Simulation summary

GFN1-xTB (tight binding) gives monoclinic In2Ga3ScN6 [No. 6] a cell volume (Z = 1) of 158.2 Å³.

DFT (r2SCAN) gives monoclinic ZnSiB2O6 [No. 3] a volume of the conventional unit cell of 101.6 Å³ and a number of atoms in the cell of 10.

DFT (r2SCAN) predicts that NaNb3O6 [C2/m] has a volume of the unit cell of 278.8 Å³ and a number of formula units Z of 2.

DFT (r2SCAN) predicts that tetragonal Sc2TiSi2 [No. 127] has a unit cell volume (Z = 2) of 182.1 Å³.